First-principles data

formula; space group; method; shear modulus [GPa]; Young's modulus [GPa]; Poisson ratio; density [g/cm³]; hydrostatic bulk modulus [GPa]; universal anisotropy index
barium copper fluoride Ba6Cu11F34; No. 2; DFT (r2SCAN); 26.3; 68.7; 0.31; 5.21; 57.5; 0.34